{"formula": "CsScS2", "sg": "P63/mmc, hexagonal", "xc": "r2SCAN", "clamped-ion dielectric permittivity ε(∞)": 5.37}
{"formula": "Na5As2H", "sg": "R3m, rhombohedral", "xc": "HSE06", "calculated smallest direct band-gap energy Eg,dir [eV]": 1.05}
{"formula": "wurtzite ZnO", "case": "pressure: 8 GPa", "xc": "PBE+D3(BJ)", "directionally averaged hole effective mass (harmonic mean) [m0]": 0.470, "expt.": "ZnO (wurtzite, P63mc) at ambient pressure: hole mass 0.59 m_e"}
{"formula": "PtCuAl3", "sg": "P3m1, trigonal", "xc": "EAM (force field)", "remark": "doubtful: it relaxed to a cell whose proportions differ from the given one's by over 8%", "lowest ω_opt(Γ) (< 0 if imaginary) [cm^-1]": 64.31}
{"formula": "ZnRhF5", "sg": "C2/c, monoclinic", "xc": "r2SCAN", "net magnetic moment μ [μB/atom]": 0.00}
{"formula": "lone Nb in polar HfO2 at Δμ(O) = −3.5 eV", "xc": "HSE06", "ionic relaxation energy for the first excess electron [eV]": 0.899, "E_opt of the first trapped electron [eV]": 3.31, "binding energy [eV]": 0.000}
{"formula": "CaCu2", "sg": "I4/mmm, tetragonal", "xc": "PET-MAD-S 1.6 (machine-learned potential)", "E_f [eV atom⁻¹]": 0.03}
{"formula": "Y2Fe", "sg": "I4/mcm, tetragonal", "case": "treated as non-magnetic", "xc": "PBE", "density [g/cm³]": 5.54, "cohesive energy (E_coh) [eV atom⁻¹]": 4.31, "Fermi-level density of states [per eV per atom]": 1.02}
{"formula": "GeP", "sg": "C2/m, monoclinic", "case": "freestanding sheet, 1 ML", "xc": "PET-OMAD-S+D3(BJ) (machine-learned potential)", "cleavage energy [J/m2]": 0.79}
{"formula": "MnNbI6", "sg": "P-31m, trigonal", "xc": "r²SCAN+U+rVV10", "remark": "the magnetic order is undecided", "ferromagnetic stabilization energy relative to the lowest competing magnetic order [meV per magnetic atom]": 0.0}
{"formula": "WGeV", "sg": "I4mm", "xc": "r2SCAN", "calculated Eg [eV]": 0.00}
{"formula": "Al2W3O12", "sg": "R3", "xc": "r2SCAN", "volume [Å³/atom]": 16.9}
{"formula": "CoZn3", "sg": "Pm-3m, cubic", "case": "double counting: fixed, kelvin: 600", "xc": "PBEsol+DMFT at 600 K with a fixed double counting", "proportion of states on the magnetic ions at the poorer edge of the DMFT band gap, defined as 0 if the gap is absent or set by a broad band [%]": 0.0}
{"formula": "Zr3Pb", "sg": "Cmcm, orthorhombic", "xc": "r2SCAN", "volume [Å³/atom]": 22.9}
{"formula": "ScAl2N3", "sg": "I-4m2, tetragonal", "xc": "LDA", "calculated minimum vertical band gap [eV]": 2.360}
{"formula": "KSn2Cl5", "sg": "I4/mcm, tetragonal", "xc": "r²SCAN+rVV10", "density [g/cm³]": 3.50, "formation energy with respect to competing phases [meV atom⁻¹]": -15, "cohesive energy (E_coh) [eV atom⁻¹]": 3.29}